We ran r²SCAN on ScPb2 [Cmcm] and found that its elastic shear modulus is 27 GPa and its Young's modulus (Y) is 69 GPa.